lithium barium osmium oxide (LiBa3OsO6) (space group R-3c) was studied in r2SCAN, where its net moment per formula unit equals 0.00 μB. intermetallic Co3Ga2Sn (space group P4/nmm) was studied in r2SCAN, where its net moment per formula unit equals 0.00 μB. Y3MnAl3Ge2 (space group P-62m) was studied in PBEsol (remark: other calculations of this phase find no net moment), where its net moment per formula unit equals 1.62 μB. intermetallic Ti2Ag3 (space group I4/mmm) was studied in PBEsol (remark: another spin order may be lower), where its net moment per formula unit equals 1.30 μB. NiMn2S4 (space group Fd-3m) was studied in r2SCAN, where its net moment per formula unit equals 6.00 μB. Within r2SCANh, BLiO2 (space group I-42d) is found to have a net moment per formula unit of 0.00 μB. intermetallic MnWPt10 (space group C2/m) was studied in HSEsol (remark: not the ground state), where its net moment per formula unit equals 6.33 μB. scandium boride (ScB) (space group P3m1) was studied in r2SCAN (remark: the magnetic order is undecided), where its net moment per formula unit equals 0.01 μB. Within PBE, vanadium cobalt nickel carbide (V2Co9Ni12C6) (space group Fm-3m) (remark: another spin order may be lower) is found to have a net moment per formula unit of 4.99 μB. intermetallic MnCo4Cd2In (space group Pmmm) was studied in AM05 (remark: another spin order may be lower), where its net moment per formula unit equals 5.99 μB. Within r2SCAN, Sr2AlSiBO7 (space group P21) is found to have a net moment per formula unit of 0.00 μB. Within HSE06+D3, aluminum sulfide (Al2S3) (space group Cc) is found to have a net moment per formula unit of 0.00 μB. Within r2SCANh, Li7P3S11 (space group P-1) is found to have a net moment per formula unit of 0.00 μB. Within r2SCAN+U, BiNiO6Te (space group P-31c) is found to have a net moment per formula unit of 1.00 μB. Heusler Co2MnSi was studied in rVV10, where its net moment per formula unit equals 5.0 μB. Within r2SCAN+U, Ba4ScU3O12 (space group C2/m) is found to have a net moment per formula unit of 5.0 μB.